Tl3Sr2PaTe6 (C2/m) was studied in r2SCAN+rVV10, where its avg. Bader vol. (Tl) equals 33.0 Å^3, its avg. Bader vol. (Sr) equals 20.6 Å^3, its avg. Bader vol. (Pa) equals 22.5 Å^3 and its avg. Bader vol. (Te) equals 46.4 Å^3.
Within r2SCAN, hexagonal C6Cr2La3 (No. 176) is found to have an avg. Bader vol. (La) of 21.1 Å^3, an avg. Bader vol. (Cr) of 12.4 Å^3 and an avg. Bader vol. (C) of 12.4 Å^3.
tetragonal Mo2Rh9V (No. 123) was studied in r2SCAN, where its avg. Bader vol. (V) equals 9.3 Å^3, its avg. Bader vol. (Mo) equals 12.5 Å^3 and its avg. Bader vol. (Rh) equals 14.6 Å^3.
monoclinic C10H6Br2Cl4CuN2 (No. 15) was studied in r2SCAN+rVV10, where its avg. Bader vol. (Cu) equals 12.2 Å^3, its avg. Bader vol. (C) equals 10.0 Å^3, its avg. Bader vol. (N) equals 12.2 Å^3, its avg. Bader vol. (H) equals 5.9 Å^3, its avg. Bader vol. (Br) equals 35.3 Å^3 and its avg. Bader vol. (Cl) equals 30.7 Å^3.
Within r2SCAN, monoclinic AgAuBaF6 (No. 5) is found to have an avg. Bader vol. (Ag) of 18.5 Å^3, an avg. Bader vol. (Ba) of 25.1 Å^3, an avg. Bader vol. (Au) of 16.3 Å^3 and an avg. Bader vol. (F) of 15.2 Å^3.
Within r2SCAN, monoclinic CuMgNaS2 (No. 13) is found to have an avg. Bader vol. (Na) of 10.4 Å^3, an avg. Bader vol. (Cu) of 19.2 Å^3, an avg. Bader vol. (Mg) of 6.0 Å^3 and an avg. Bader vol. (S) of 35.2 Å^3.
RbTl(H2PO4)2 (P21) was studied in r2SCAN, where its avg. Bader vol. (Rb) equals 26.9 Å^3, its avg. Bader vol. (Tl) equals 30.9 Å^3, its avg. Bader vol. (H) equals 1.2 Å^3, its avg. Bader vol. (P) equals 2.9 Å^3 and its avg. Bader vol. (O) equals 17.5 Å^3.
Within r2SCAN, tetragonal Ag4BaLi8 (No. 139) is found to have an avg. Bader vol. (Li) of 4.3 Å^3, an avg. Bader vol. (Ba) of 32.8 Å^3 and an avg. Bader vol. (Ag) of 48.8 Å^3.
Within r2SCAN, orthorhombic NbNi2Zn2 (No. 65) is found to have an avg. Bader vol. (Nb) of 13.8 Å^3, an avg. Bader vol. (Ni) of 13.1 Å^3 and an avg. Bader vol. (Zn) of 14.0 Å^3.
Within r2SCAN, Ca2AgAu3Ga4 (P-4m2) is found to have an avg. Bader vol. (Ca) of 14.6 Å^3, an avg. Bader vol. (Ag) of 21.6 Å^3, an avg. Bader vol. (Au) of 27.7 Å^3 and an avg. Bader vol. (Ga) of 17.1 Å^3.
tetragonal AgH4NS4W (No. 82) was studied in r2SCAN+rVV10, where its avg. Bader vol. (Ag) equals 20.9 Å^3, its avg. Bader vol. (W) equals 14.4 Å^3, its avg. Bader vol. (N) equals 16.0 Å^3, its avg. Bader vol. (H) equals 3.1 Å^3 and its avg. Bader vol. (S) equals 29.7 Å^3.
orthorhombic AsClHg2 (No. 51) was studied in r2SCAN+rVV10, where its avg. Bader vol. (Hg) equals 27.4 Å^3, its avg. Bader vol. (As) equals 26.5 Å^3 and its avg. Bader vol. (Cl) equals 29.7 Å^3.